When monoclinic CaSnF6 [C2/m] is calculated with DFT (PBEsol), the volume of the unit cell is 299.0 Å³ and the number of formula units Z is 2.

We ran DFT (PBE) on trigonal CdHgTe2 [P3m1] and found that its conventional cell volume is 145.4 Å³ and its number of formula units Z is 1.